[r²SCAN] AgCa2LaS4 (Cmmm, orthorhombic): magnetic moment = 0.00 μB/formula unit
[r²SCAN] Ta2NiH (C2/m, monoclinic): magnetic moment = 0.00 μB/formula unit
[r2SCAN+rVV10] PaPuSe4 (P4/mmm, tetragonal): magnetic moment = 5.00 μB/formula unit
[r²SCAN] Ca2PtSi3 (P6/mmm, hexagonal): magnetic moment = 0.00 μB/formula unit
[r²SCAN] RbVBr3 (P63/mmc): magnetic moment = 0.00 μB/formula unit
[revPBE] L12 Fe3Pd (Pm-3m): magnetic moment = 8.48 μB/formula unit
[r²SCAN] Sr2AlSn3 (P3m1, trigonal): magnetic moment = 0.00 μB/formula unit
[r²SCAN] Hf2Mn3Ni (R-3m, rhombohedral): magnetic moment = 7.75 μB/formula unit
[r²SCAN] Li2Ba4SrGa2P4H2S2 (Imm2): magnetic moment = 0.00 μB/formula unit
[r2SCAN+rVV10] TiAsTe (Immm, orthorhombic): magnetic moment = 0.00 μB/formula unit
[r²SCAN] AlTi2N3 (P-3m1, trigonal): magnetic moment = 0.00 μB/formula unit
[PBEsol] VSn3O8 (P2, monoclinic) (remark: another spin order may be lower): magnetic moment = 1.00 μB/formula unit
[r²SCAN] YbNiGa4 (Cmcm, orthorhombic): magnetic moment = 0.00 μB/formula unit
[r²SCAN] K2SnSi3O9·H2O (P2_1/c, monoclinic): magnetic moment = 0.00 μB/formula unit
[r²SCAN] MnAs2O6 (P-31m, trigonal) (remark: other calculations of this phase find no net moment): magnetic moment = 5.00 μB/formula unit
[r²SCAN] Gd2CBr (P6_3/mmc, hexagonal): magnetic moment = 14.75 μB/formula unit